Simulation summary

r2SCAN+rVV10 predicts that TlNdMgCl6 (P-31c, No. 163) has an E(VB) − E(VB−1) of 0.43 eV.
r2SCAN meta-GGA predicts that half-Heusler ScPtSb has a Kurtz–Perry effective second-harmonic generation coefficient dKP of 370 pm/V, a largest second-harmonic generation d coefficient for all-parallel polarisations of 506 pm/V, a refraction index of 3.998 and a Miller's delta of 0.110 pm/V.
HSE06 hybrid DFT predicts that Ag2BiSbSe4 (I-4m2, No. 119) has a calculated energy gap including spin-orbit interaction of 0.00 eV.
DFT (PBEsol) predicts that MgTlInSnS4 (I222, No. 23) has a ΔEf of -0.61 eV atom⁻¹.
HSE06 + spin-orbit coupling predicts that electrons in LaPS (Pnma, No. 62) has a Seebeck coefficient (1e+18 cm⁻³ doping, 900 K) of -378 μV K⁻¹, a Seebeck coefficient (1e+19 cm⁻³ doping, 900 K) of -297 μV K⁻¹ and a Seebeck coefficient (1e+20 cm⁻³ doping, 900 K) of -129 μV K⁻¹.
r2SCAN+rVV10 gives La8NSe4S3 (R-3m) a density of states at the Fermi energy of 0.45 per eV per atom.
HSE06 hybrid DFT gives RhVO4 (rhodium orthovanadate) (I41md, No. 109) a calculated band gap of 1.34 eV.
HSE06 hybrid DFT gives CaHfBi2 (R-3m, No. 166) a calculated band gap of 0.00 eV.